* Pt₄NiCo₄ (No. 139): r²SCAN stiffness coefficient c11 370 GPa, stiffness coefficient c12 138 GPa, stiffness coefficient c13 200 GPa, stiffness coefficient c33 279 GPa, stiffness coefficient c44 126 GPa, stiffness coefficient c66 55.0 GPa